First-principles data

orthorhombic cesium sodium phosphide (CsNa2P) [Pmmn], neutral Na self-interstitial (Na_i), cell size N_atoms = 32 by DFT (LDA) => theoretical HOMO-LUMO energy gap ΔEHL 0.000 eV
cubic tribarium silicate (Ba3SiO5) [P-43m], Sb on the Si site (SbSi), 1 in every 4 substituted by DD-r2SCANH => theoretical HOMO-LUMO energy gap ΔEHL 2.568 eV, total magnetic moment per cell 1 μB, largest local spin magnetic moment μ_spin 0.156 μB
Hf2Zr2SSe7 [P3m1], neutral Se vacancy (site 5 of 7), 48-atom cell by r2SCAN+rVV10 (remark: doubtful: the moment doesn't fit the electron count, so bands are partly filled on this k-mesh) => theoretical HOMO-LUMO energy gap ΔEHL 0.000 eV
tetragonal silver gallium telluride (AgGaTe2) [P-4m2] by DFT-r2SCAN => theoretical HOMO-LUMO energy gap ΔEHL 0.074 eV
orthorhombic ordered In0.25Ga0.25Al0.5N [Amm2], neutral vacant In site (VIn), cell size N_atoms = 32 by B3LYP => theoretical HOMO-LUMO energy gap ΔEHL 1.165 eV, total magnetic moment per cell 3 μB, largest local spin magnetic moment μ_spin 0.544 μB
rhombohedral magnesium zinc oxide (MgZn6O7) [R3m], neutral H interstitial (H_i), cell size N_atoms = 42 by SOGGA => theoretical HOMO-LUMO energy gap ΔEHL 0.000 eV
Hf3Zr2S9Te, Sb substituting for S (site 3 of 9) in a sheet, 1 in 18 by optB88-vdW => theoretical HOMO-LUMO energy gap ΔEHL 0.000 eV
trigonal Sn3PtS3Se5 [P3m1], Bi on the Sn site (BiSn) (site 2 of 3), 1 in every 9 substituted by DFT (LDA) => theoretical HOMO-LUMO energy gap ΔEHL 0.000 eV